cristobalite-type BAsO4 in #82, arsenic vacancy | r2SCAN with HSE06 band edges (remark: further charges may be stable) | (+3/+2) defect level above the top of the valence band 1.82 eV | (+3/+2) defect level below the bottom of the conduction band 5.04 eV | (+2/+1) defect level above the top of the valence band 1.95 eV | (+2/+1) defect level below the bottom of the conduction band 4.91 eV | (+1/-1) defect level above the top of the valence band 3.49 eV | (+1/-1) defect level below the bottom of the conduction band 3.37 eV
Ba3Si2As4 in #15, germanium at the arsenic position, site 8f at 0.25 0.2 0.29 | HSE | (+1/0) defect level above the top of the valence band 0.29 eV | (+1/0) defect level below the bottom of the conduction band 1.04 eV | (0/-1) defect level above the top of the valence band 0.87 eV | (0/-1) defect level below the bottom of the conduction band 0.45 eV
Cd3BeSe4 in P-43m, interstitial H | HSE | (+1/-1) defect level above the top of the valence band 1.65 eV | (+1/-1) defect level below the bottom of the conduction band 0.47 eV
Si5O(PO4)6 in R-3, interstitial Si | HSE | (-1/-2) defect level above the top of the valence band 6.65 eV | (-1/-2) defect level below the bottom of the conduction band 1.19 eV
BaMgF4 in #36, native magnesium interstitial | r2SCAN with HSE06 band edges (remark: further charges may be stable) | (+2/+1) defect level above the top of the valence band 7.95 eV | (+2/+1) defect level below the bottom of the conduction band 1.37 eV
O1-NiO2, oxygen vacancy | r2SCAN+rVV10 with HSE06 band edges | (+1/0) defect level above the top of the valence band 0.93 eV | (+1/0) defect level below the bottom of the conduction band 1.55 eV | (0/-1) defect level above the top of the valence band 1.79 eV | (0/-1) defect level below the bottom of the conduction band 0.69 eV
Zn2GaPN4 in #82, native nitrogen interstitial | HSE | (+2/+1) defect level above the top of the valence band 0.60 eV | (+2/+1) defect level below the bottom of the conduction band 3.29 eV | (+1/0) defect level above the top of the valence band 1.83 eV | (+1/0) defect level below the bottom of the conduction band 2.05 eV | (0/-1) defect level above the top of the valence band 2.70 eV | (0/-1) defect level below the bottom of the conduction band 1.18 eV
CuGa3As2Te2 in #115, silicon at the gallium position, site 1d at 0 0 0.5 | DD-RSH-CAM | (+1/0) defect level above the top of the valence band 1.15 eV | (+1/0) defect level below the bottom of the conduction band 0.00 eV